{"formula": "rubidium silver magnesium sulfide RbAgMgS2", "sg": "Cmme, No. 67", "xc": "r2SCAN+rVV10", "field gradient Vzz (Mg) [×10²¹ V/m²]": 1.07, "field gradient's asymmetry (Mg)": 0.08, "quadrupole coupling size (Mg) [MHz]": 5.16, "highest NQR line (Mg) [MHz]": 1.55, "field gradient Vzz (S) [×10²¹ V/m²]": 5.01, "field gradient's asymmetry (S)": 0.36}
{"formula": "magnesium vanadium oxide Mg2V3O8", "sg": "P63mc, No. 186", "xc": "r2SCAN+U", "density [g/cm³]": 3.99, "energy above competing phases [meV/atom]": 53}
{"formula": "yttrium aluminum arsenide YAlAs2", "sg": "P3m1, No. 156", "xc": "vdW-DF2", "hole mass (harmonic mean over directions) [m_e]": 1.795}
{"formula": "titanium molybdenum silicide TiMoSi", "sg": "Pnma, No. 62", "case": "neutral nitrogen at an interstitial site (N(i)), relative to the pure elements, supercell of 24 atoms", "xc": "HSE06", "remark": "doubtful: it includes the strain energy of another functional's geometry", "defect formation energy [eV]": 0.18}
{"formula": "ZnPbBP2O9", "sg": "P-1, No. 2", "xc": "r²SCAN", "energy above hull [meV/atom]": 90, "cohesive energy [eV/atom]": 5.14, "density [g/cm³]": 4.80, "formation energy with spin-orbit coupling [eV/atom]": -2.055}
{"formula": "Pb4GeTe5", "sg": "R-3m, No. 166", "case": "(11-20) face, film 4.5 angstroms in thickness", "xc": "HSE06", "surface ionization energy [eV]": 4.96}
{"formula": "Y3PdAl3", "sg": "C2/m", "xc": "r²SCAN", "resistivity times mean free path along worst axis [×10⁻¹⁶ Ω m²]": 56.8, "spin polarisation of current [%]": 17}
{"formula": "calcium zinc arsenide Ca2ZnAs2", "sg": "Cmc21, No. 36", "xc": "r²SCAN", "remark": "signs depend on the cell's orientation", "electrons' part of the Pockels coefficient (r33) [pm/V]": 1.44, "electrons' part of the Pockels coefficient (r23) [pm/V]": 0.23, "electrons' part of the Pockels coefficient (r51) [pm/V]": -0.17, "electrons' part of the Pockels coefficient (r13) [pm/V]": -0.16, "electrons' part of the Pockels coefficient (r42) [pm/V]": 0.23}
{"formula": "amorphous Ga15Sb13Te72", "xc": "r2SCAN+rVV10", "remark": "a learned potential made the glass; this method failed its lab check; its conductivities tend to be low", "Allen-Feldman thermal conductivity (600 K) [W/(m K)]": 0.142}
{"formula": "K3SbS4", "sg": "I-43m, No. 217", "xc": "r2SCAN+rVV10", "mean electron mass [m_e]": 0.83}
{"formula": "Sc8Ni2In intermetallic", "sg": "C2/m, No. 12", "xc": "r²SCAN", "plasma frequency [eV]": 1.81, "rms Fermi velocity [×10⁵ m/s]": 1.89, "resistivity times mean free path [×10⁻¹⁶ Ω m²]": 31.2, "lowest plasma frequency [eV]": 0.88, "highest plasma frequency [eV]": 2.76, "resistivity times mean free path along best axis [×10⁻¹⁶ Ω m²]": 14.6}
{"formula": "La3Mg7Ga4", "sg": "C2/m", "xc": "r²SCAN", "interband ε2 (3 eV)": 11, "interband ε2 (5 eV)": 5.8}